| Crystal | Symmetry | Method | Result |
|---|---|---|---|
| VRu3 | Pm-3m | PBEsol+DMFT | electronic specific-heat coefficient γ 12.476 mJ/(mol K²) |
| TiRhSn | Cm | DFT (r2SCAN) | S_vib at 50 K 7.8 J/(mol K); S_vib at 100 K 29.7 J/(mol K); S_vib at 200 K 68.4 J/(mol K); S_vib at 298 K 95.7 J/(mol K); S_vib at 600 K 146.1 J/(mol K); S_vib at 1000 K 183.9 J/(mol K) |